Simulation summary

hexagonal YSi2 (No. 191) (at 300 K) was studied in DFT-r2SCAN, where its median phonon mean free path for heat conduction equals 5.1 nm, its thermal-conductivity-weighted median phonon group velocity equals 3.1 km/s and its median heat-carrier lifetime equals 1.2 ps.
CsGdSiS4 (P212121) (at 600 K) was studied in r2SCAN+rVV10, where its median phonon mean free path for heat conduction equals 6.4 nm, its thermal-conductivity-weighted median phonon group velocity equals 1.6 km/s and its median heat-carrier lifetime equals 4.1 ps.
Within r2SCAN+U, Li3MnO4 (Pmn21) (at 600 K) is found to have a median phonon mean free path for heat conduction of 18 nm, a thermal-conductivity-weighted median phonon group velocity of 3.3 km/s and a median heat-carrier lifetime of 5.3 ps.
triclinic TeSe (No. 1) (at 300 K) was studied in r2SCAN+rVV10, where its median phonon mean free path for heat conduction equals 22 nm, its thermal-conductivity-weighted median phonon group velocity equals 1.7 km/s and its median heat-carrier lifetime equals 11 ps.
Within DFT-r2SCAN, tetragonal Hf3Ni4Bi2Sb2 (No. 121) (at 300 K) is found to have a median phonon mean free path for heat conduction of 130 nm, a thermal-conductivity-weighted median phonon group velocity of 2.2 km/s and a median heat-carrier lifetime of 48 ps.
Within r2SCAN+U, maricite-type NaFePO4 (at 300 K) is found to have a median phonon mean free path for heat conduction of 4.3 nm, a thermal-conductivity-weighted median phonon group velocity of 3.1 km/s and a median heat-carrier lifetime of 1.6 ps.
Within DFT-r2SCAN, hexagonal Sr3AlN3 (No. 176) (at 600 K) is found to have a median phonon mean free path for heat conduction of 22 nm, a thermal-conductivity-weighted median phonon group velocity of 2.9 km/s and a median heat-carrier lifetime of 6.7 ps.
Within r2SCAN+U, orthorhombic WOF3 (No. 19) (at 600 K) is found to have a median phonon mean free path for heat conduction of 6.3 nm, a thermal-conductivity-weighted median phonon group velocity of 1.9 km/s and a median heat-carrier lifetime of 3.7 ps.
ZrOSe (P213) (at 600 K) was studied in DFT-r2SCAN, where its median phonon mean free path for heat conduction equals 22 nm, its thermal-conductivity-weighted median phonon group velocity equals 2.7 km/s and its median heat-carrier lifetime equals 6.4 ps.
rhombohedral In7S10 (No. 155) (at 300 K) was studied in r2SCAN+rVV10, where its median phonon mean free path for heat conduction equals 64 nm, its thermal-conductivity-weighted median phonon group velocity equals 1.7 km/s and its median heat-carrier lifetime equals 33 ps.
rhombohedral CoMn2TiO6 (No. 146) (at 300 K) was studied in r2SCAN+U, where its median phonon mean free path for heat conduction equals 42 nm, its thermal-conductivity-weighted median phonon group velocity equals 3.7 km/s and its median heat-carrier lifetime equals 8.6 ps.
monoclinic CaAl2SiO6 (No. 9) (at 600 K) was studied in DFT-r2SCAN, where its median phonon mean free path for heat conduction equals 16 nm, its thermal-conductivity-weighted median phonon group velocity equals 4.7 km/s and its median heat-carrier lifetime equals 3.0 ps.
tetragonal BaGa2Se4 (No. 97) (at 300 K) was studied in r2SCAN+rVV10, where its median phonon mean free path for heat conduction equals 21 nm, its thermal-conductivity-weighted median phonon group velocity equals 1.8 km/s and its median heat-carrier lifetime equals 12 ps.
Within r2SCAN+U, monoclinic Ca2CoF6 (No. 14) (at 300 K) is found to have a median phonon mean free path for heat conduction of 11 nm, a thermal-conductivity-weighted median phonon group velocity of 2.5 km/s and a median heat-carrier lifetime of 3.9 ps.
orthorhombic perovskite YCoO3 (at 600 K) was studied in r2SCAN+U, where its median phonon mean free path for heat conduction equals 24 nm, its thermal-conductivity-weighted median phonon group velocity equals 3.8 km/s and its median heat-carrier lifetime equals 5.0 ps.
Within r2SCAN+U, rhombohedral YCr(BO3)2 (No. 148) (at 300 K) is found to have a median phonon mean free path for heat conduction of 62 nm, a thermal-conductivity-weighted median phonon group velocity of 4.3 km/s and a median heat-carrier lifetime of 13 ps.
Within DFT-r2SCAN, orthorhombic SrGa2S4 (No. 66) (at 300 K) is found to have a median phonon mean free path for heat conduction of 27 nm, a thermal-conductivity-weighted median phonon group velocity of 2.5 km/s and a median heat-carrier lifetime of 11 ps.
W (at 600 K) was studied in DFT-r2SCAN, where its median phonon mean free path for heat conduction equals 87 nm, its thermal-conductivity-weighted median phonon group velocity equals 2.3 km/s and its median heat-carrier lifetime equals 27 ps.
tetragonal NaS2 (No. 122) (at 300 K) was studied in DFT-r2SCAN, where its median phonon mean free path for heat conduction equals 8.6 nm, its thermal-conductivity-weighted median phonon group velocity equals 2.0 km/s and its median heat-carrier lifetime equals 3.2 ps.
Within r2SCAN+rVV10, Al2Se2S (I41md) (at 600 K) is found to have a median phonon mean free path for heat conduction of 36 nm, a thermal-conductivity-weighted median phonon group velocity of 2.4 km/s and a median heat-carrier lifetime of 15 ps.
orthorhombic Ca3InP3 (No. 62) (at 600 K) was studied in DFT-r2SCAN, where its median phonon mean free path for heat conduction equals 12 nm, its thermal-conductivity-weighted median phonon group velocity equals 2.6 km/s and its median heat-carrier lifetime equals 4.0 ps.
Within DFT-r2SCAN, cubic HfRuTe (No. 216) (at 600 K) is found to have a median phonon mean free path for heat conduction of 23 nm, a thermal-conductivity-weighted median phonon group velocity of 2.4 km/s and a median heat-carrier lifetime of 8.0 ps.
tetragonal GeS2 (No. 137) (at 600 K) was studied in r2SCAN+rVV10, where its median phonon mean free path for heat conduction equals 25 nm, its thermal-conductivity-weighted median phonon group velocity equals 3.8 km/s and its median heat-carrier lifetime equals 6.0 ps.
Within DFT-r2SCAN, MgTa2O6 (P321) (at 300 K) is found to have a median phonon mean free path for heat conduction of 77 nm, a thermal-conductivity-weighted median phonon group velocity of 3.2 km/s and a median heat-carrier lifetime of 20 ps.